First-principles data

CaMgSn (P-62m, hexagonal) by DFT-r2SCAN -> N_3d(E_F) of Ca in states/(eV·Ca atom) 0.003, N_5s(E_F) of Sn in states/(eV·Sn atom) 0.00, N_5p(E_F) of Sn in states/(eV·Sn atom) 0.009
corundum (aluminium oxide), nearest-neighbor V_{O}–La_{Al} pair by PBE0 -> (+/2+) charge transition level above the VBM 4.59 eV, (0/+) charge transition level above the VBM 5.07 eV, (−/0) charge transition level above the VBM 7.37 eV, (2−/−) charge transition level above the VBM 8.33 eV
Si2CN4 (100) covered by SrCl2 (110) by r²SCAN+rVV10 -> interface separation energy 0.748 J m⁻², shortest interfacial contact distance 2.15 Å, interface dipole barrier -1.77 eV
barium tetrafluoroborate (C2/m, monoclinic), holes by HSE06 + spin-orbit coupling (remark: The holes are so heavy that they may hop rather than move in bands, which the calculation assumes) -> maximum power factor divided by relaxation time at 300 K 6.6 ×10¹⁰ W/(m K² s), maximum power factor divided by relaxation time at 600 K 8.2 ×10¹⁰ W/(m K² s), maximum power factor divided by relaxation time at 900 K 9.3 ×10¹⁰ W/(m K² s)